Calculated properties

| Formula | Symmetry | Case | Theory | Result |
|---|---|---|---|---|
| monoclinic Ag₂PdPt₃S₈ | No. 10 | at 300 K | r²SCAN | cubic anharmonicity of the forces at classical thermal amplitudes as a percentage of the harmonic term 15; 4ph percentage of the scattering rate of heat-carrying modes 12; percentage of lattice thermal conductivity from wave-like tunnelling 3 |
| NiAlCrO4 | P4122 | at 300 K | r2SCAN+U | cubic anharmonicity of the forces at classical thermal amplitudes as a percentage of the harmonic term 14; 4ph percentage of the scattering rate of heat-carrying modes 2; percentage of lattice thermal conductivity from wave-like tunnelling 1 |
| RbNa5Be8O11 | P-1 | at 300 K | r²SCAN | cubic anharmonicity of the forces at classical thermal amplitudes as a percentage of the harmonic term 16; 4ph percentage of the scattering rate of heat-carrying modes 17; percentage of lattice thermal conductivity from wave-like tunnelling 55 |
| SrCa2SbN | P4/mmm | at 600 K | r²SCAN | cubic anharmonicity of the forces at classical thermal amplitudes as a percentage of the harmonic term 20; 4ph percentage of the scattering rate of heat-carrying modes 23; percentage of lattice thermal conductivity from wave-like tunnelling 11 |
| orthorhombic CsNiPdF₅ | No. 74 | at 300 K | r2SCAN+U | cubic anharmonicity of the forces at classical thermal amplitudes as a percentage of the harmonic term 21; 4ph percentage of the scattering rate of heat-carrying modes 29; percentage of lattice thermal conductivity from wave-like tunnelling 38 |
| orthorhombic MgPd₃O₆ | No. 65 | at 600 K | r²SCAN | cubic anharmonicity of the forces at classical thermal amplitudes as a percentage of the harmonic term 18; 4ph percentage of the scattering rate of heat-carrying modes 16; percentage of lattice thermal conductivity from wave-like tunnelling 4 |
| orthorhombic Ba₄Mn₃O₁₀ | No. 64 | at 600 K | r2SCAN+U | cubic anharmonicity of the forces at classical thermal amplitudes as a percentage of the harmonic term 21; 4ph percentage of the scattering rate of heat-carrying modes 15; percentage of lattice thermal conductivity from wave-like tunnelling 31 |
| monoclinic CaAl₂O₄ (calcium monoaluminate) | No. 11 | at 600 K | r²SCAN | cubic anharmonicity of the forces at classical thermal amplitudes as a percentage of the harmonic term 15; 4ph percentage of the scattering rate of heat-carrying modes 7; percentage of lattice thermal conductivity from wave-like tunnelling 11 |
| hexagonal Sr₃SbBO₃ | No. 194 | at 300 K | r²SCAN | cubic anharmonicity of the forces at classical thermal amplitudes as a percentage of the harmonic term 15; 4ph percentage of the scattering rate of heat-carrying modes 8; percentage of lattice thermal conductivity from wave-like tunnelling 5 |
| CuGa2AsSe2 | I-4m2 | at 600 K | r²SCAN | cubic anharmonicity of the forces at classical thermal amplitudes as a percentage of the harmonic term 27; 4ph percentage of the scattering rate of heat-carrying modes 23; percentage of lattice thermal conductivity from wave-like tunnelling 4 |
| rhombohedral LaInPO | No. 166 | at 600 K | r²SCAN | cubic anharmonicity of the forces at classical thermal amplitudes as a percentage of the harmonic term 25; 4ph percentage of the scattering rate of heat-carrying modes 8; percentage of lattice thermal conductivity from wave-like tunnelling 5 |
| rhombohedral MgAl₂S₄ (magnesium thioaluminate) | No. 166 | at 300 K | r2SCAN+rVV10 | cubic anharmonicity of the forces at classical thermal amplitudes as a percentage of the harmonic term 17; 4ph percentage of the scattering rate of heat-carrying modes 6; percentage of lattice thermal conductivity from wave-like tunnelling 1 |
| antiperovskite lithium oxide bromide | - | at 300 K | r²SCAN | cubic anharmonicity of the forces at classical thermal amplitudes as a percentage of the harmonic term 17; 4ph percentage of the scattering rate of heat-carrying modes 15; percentage of lattice thermal conductivity from wave-like tunnelling 8 |
| T′-neodymium copper oxide | No. 139 | at 600 K | r²SCAN | cubic anharmonicity of the forces at classical thermal amplitudes as a percentage of the harmonic term 23; 4ph percentage of the scattering rate of heat-carrying modes 15; percentage of lattice thermal conductivity from wave-like tunnelling 12 |
| monoclinic CaCoSi₂O₆ | No. 15 | at 600 K | r2SCAN+U | cubic anharmonicity of the forces at classical thermal amplitudes as a percentage of the harmonic term 20; 4ph percentage of the scattering rate of heat-carrying modes 14; percentage of lattice thermal conductivity from wave-like tunnelling 22 |
| rhombohedral AsP | No. 166 | at 300 K | r2SCAN+rVV10 | cubic anharmonicity of the forces at classical thermal amplitudes as a percentage of the harmonic term 17; 4ph percentage of the scattering rate of heat-carrying modes 17; percentage of lattice thermal conductivity from wave-like tunnelling 0.00 |
| tetragonal MnAs₂O₄ | No. 135 | at 300 K | r2SCAN+U | cubic anharmonicity of the forces at classical thermal amplitudes as a percentage of the harmonic term 16; 4ph percentage of the scattering rate of heat-carrying modes 16; percentage of lattice thermal conductivity from wave-like tunnelling 11 |
| monoclinic BaCo₂Si₂O₇ | No. 15 | at 600 K | r2SCAN+U | cubic anharmonicity of the forces at classical thermal amplitudes as a percentage of the harmonic term 21; 4ph percentage of the scattering rate of heat-carrying modes 25; percentage of lattice thermal conductivity from wave-like tunnelling 54 |
| rhombohedral AuGaO₂ | No. 166 | at 300 K | r²SCAN | cubic anharmonicity of the forces at classical thermal amplitudes as a percentage of the harmonic term 16; 4ph percentage of the scattering rate of heat-carrying modes 13; percentage of lattice thermal conductivity from wave-like tunnelling 1 |
| trigonal MnAs₂O₆ | No. 162 | at 600 K | r2SCAN+U | cubic anharmonicity of the forces at classical thermal amplitudes as a percentage of the harmonic term 15; 4ph percentage of the scattering rate of heat-carrying modes 10; percentage of lattice thermal conductivity from wave-like tunnelling 7 |
| ScP2S6 | R3 | at 600 K | r2SCAN+rVV10 | cubic anharmonicity of the forces at classical thermal amplitudes as a percentage of the harmonic term 28; 4ph percentage of the scattering rate of heat-carrying modes 12; percentage of lattice thermal conductivity from wave-like tunnelling 11 |
| orthorhombic Na₃B₃O₅(OH)₂ | No. 62 | at 300 K | r²SCAN | cubic anharmonicity of the forces at classical thermal amplitudes as a percentage of the harmonic term 15 |
| SiPN3 | P21 | at 600 K | r²SCAN | cubic anharmonicity of the forces at classical thermal amplitudes as a percentage of the harmonic term 15; 4ph percentage of the scattering rate of heat-carrying modes 9; percentage of lattice thermal conductivity from wave-like tunnelling 1 |
| Nd2Ta2O7Cl2 | C2/m | at 600 K | r²SCAN | cubic anharmonicity of the forces at classical thermal amplitudes as a percentage of the harmonic term 18; 4ph percentage of the scattering rate of heat-carrying modes 9; percentage of lattice thermal conductivity from wave-like tunnelling 15 |
| Cu2CoSnS4 | I-42m | at 300 K | r²SCAN | cubic anharmonicity of the forces at classical thermal amplitudes as a percentage of the harmonic term 21; 4ph percentage of the scattering rate of heat-carrying modes 15; percentage of lattice thermal conductivity from wave-like tunnelling 1 |
| RbYO2 | R-3m | at 300 K | r²SCAN | cubic anharmonicity of the forces at classical thermal amplitudes as a percentage of the harmonic term 18; 4ph percentage of the scattering rate of heat-carrying modes 13; percentage of lattice thermal conductivity from wave-like tunnelling 2 |
| orthorhombic MnPd₂ | No. 62 | at 300 K | r²SCAN | cubic anharmonicity of the forces at classical thermal amplitudes as a percentage of the harmonic term 18; 4ph percentage of the scattering rate of heat-carrying modes 7; percentage of lattice thermal conductivity from wave-like tunnelling 6 |
| alpha-neodymium metaborate | - | at 600 K | r²SCAN | cubic anharmonicity of the forces at classical thermal amplitudes as a percentage of the harmonic term 17; 4ph percentage of the scattering rate of heat-carrying modes 17; percentage of lattice thermal conductivity from wave-like tunnelling 20 |
| MgPdF6 | P-31c | at 600 K | r²SCAN | cubic anharmonicity of the forces at classical thermal amplitudes as a percentage of the harmonic term 23; 4ph percentage of the scattering rate of heat-carrying modes 13; percentage of lattice thermal conductivity from wave-like tunnelling 15 |
| monoclinic Ba₂FeScO₅ | No. 11 | at 300 K | r2SCAN+U | cubic anharmonicity of the forces at classical thermal amplitudes as a percentage of the harmonic term 17; 4ph percentage of the scattering rate of heat-carrying modes 9; percentage of lattice thermal conductivity from wave-like tunnelling 17 |
| orthorhombic SnGeSe₂ | No. 26 | at 600 K | r2SCAN+rVV10 | cubic anharmonicity of the forces at classical thermal amplitudes as a percentage of the harmonic term 30; 4ph percentage of the scattering rate of heat-carrying modes 22; percentage of lattice thermal conductivity from wave-like tunnelling 12 |
| β-WB | Cmcm | at 600 K | r²SCAN | cubic anharmonicity of the forces at classical thermal amplitudes as a percentage of the harmonic term 17; 4ph percentage of the scattering rate of heat-carrying modes 8; percentage of lattice thermal conductivity from wave-like tunnelling 1 |